Simulation summary

PET-OMat-S (machine-learned potential) predicts that VCo2Zn (No. 139) has a unit cell volume (Z = 2) of 93.45 Å³. DFT (r2SCAN) predicts that La5RuPb3 (No. 193) has a conventional cell volume of 582.5 Å³ and a number of atoms in the cell of 18. r²SCAN+U predicts that NaLiFe2O4 (No. 74) has a unit cell volume of 315.8 Å³ and a number of formula units Z of 4. DFT-PBEsol predicts that CsRuPt3P2 (No. 129) has a cell volume V of 279.2 Å³, a number of formula units Z of 2 and a volume per atom of 19.94 Å³. DFT (r2SCAN) predicts that TiP-type hafnium monophosphide (No. 194) has a unit cell volume of 143.7 Å³, a number of atoms in the cell of 8 and a volume per atom of 17.96 Å³. rev-vdW-DF2 gives InCdBiCl6 (No. 149) a unit cell volume (9 atoms) of 284.0 Å³ and a volume per atom of 31.55 Å³. PET-OMat-S (machine-learned potential) predicts that WMoIr2Ni4 (Amm2) has a unit cell volume of 207.8 Å³ and a number of formula units Z of 2. r²SCAN+U predicts that RbVF4 (No. 127) has a unit cell volume (Z = 2) of 185.0 Å³. GFN1-xTB (tight binding) predicts that Al5As4Sb (I-4m2) has a unit cell volume of 447.9 Å³ and a number of formula units Z of 2. DFT (r2SCAN) gives PtTe (No. 131) a volume of the conventional unit cell (4 atoms) of 106.2 Å³. r²SCAN0 gives ScInZnSe3 (No. 63) a unit-cell volume of 599.5 Å³, a number of atoms in the cell of 24 and a volume per atom of 24.98 Å³. r²SCAN+rVV10 gives Cs2AgBr7 (No. 139) a conventional cell volume of 687.4 Å³ and a number of atoms in the cell of 20. SCAN predicts that HfAlSe (No. 129) has a unit-cell volume of 114.0 Å³ and a number of atoms in the cell of 6. DFT (r2SCAN) gives LuOBr (R-3m) a cell volume (hexagonal axes) of 370.6 Å³, a number of atoms in the cell of 18 and a volume per atom of 20.59 Å³. DFT (LDA) gives TaCo (P4/mmm) a unit cell volume of 26.63 Å³ and a number of atoms in the cell of 2. GFN1-xTB (tight binding) gives ordered In0.25Al0.75P0.5As0.5 (No. 160) a volume of the unit cell (hexagonal axes) of 544.1 Å³ and a number of atoms in the cell of 24. DFT (LDA) gives PNO (I212121) a volume of the unit cell of 147.4 Å³ and a number of atoms in the cell of 12. hybrid DFT (HSE06) predicts that Ag2ZnSiSe2Te2 (No. 42) has a conventional cell volume (Z = 4) of 872.0 Å³. DFT-PBE predicts that α-Sn (Fd-3m) has a volume of the unit cell (8 atoms) of 293.0 Å³. DFT (r2SCAN) gives ordered K0.5Li0.5HSe (No. 115) a unit cell volume (6 atoms) of 140.5 Å³. DFT (r2SCAN) gives Cd3ZnS3Te (No. 160) a unit cell volume (hexagonal axes) of 624.5 Å³ and a number of formula units Z of 3. r²SCAN+rVV10 predicts that Rb2NiO2 (No. 139) has a conventional cell volume of 219.7 Å³, a number of formula units Z of 2 and a volume per atom of 21.97 Å³. rev-vdW-DF2 predicts that boron monoselenide (BSe) (No. 166) has a unit cell volume (hexagonal axes) of 195.2 Å³, a number of atoms in the cell of 12 and a volume per atom of 16.27 Å³. r²SCAN+rVV10 gives L10 TiIr a unit cell volume (Z = 1) of 29.66 Å³. DFT (r2SCAN) predicts that CsKHgTe (No. 216) has a unit cell volume (16 atoms) of 658.6 Å³ and a volume per atom of 41.16 Å³. DFT (r2SCAN) predicts that Pd5Ag2Sb (No. 139) has a cell volume V (16 atoms) of 258.1 Å³ and a volume per atom of 16.13 Å³. DFT (r2SCAN) predicts that K2NaInSb2 (Ibam) has a volume of the unit cell of 829.9 Å³ and a number of atoms in the cell of 24. DFT (r2SCAN) gives CoSnF6 (No. 148) a unit cell volume (hexagonal axes) of 320.0 Å³ and a number of formula units Z of 3. MACE-MPA-0 (machine-learned potential) gives CuPtO3 (No. 65) a cell volume V (20 atoms) of 222.3 Å³. PET-OMat-S (machine-learned potential) predicts that TiCoCuAl (Pmm2) has a volume of the conventional unit cell (Z = 1) of 53.13 Å³. DFT (r2SCAN) gives Ba5Pu2O12 (No. 2) a unit cell volume of 363.8 Å³, a number of formula units Z of 1 and a volume per atom of 19.15 Å³. DFT (LDA) gives diantimony tritelluride (Sb2Te3) (No. 166) a unit cell volume (hexagonal axes, Z = 3) of 470.8 Å³ and a volume per atom of 31.39 Å³.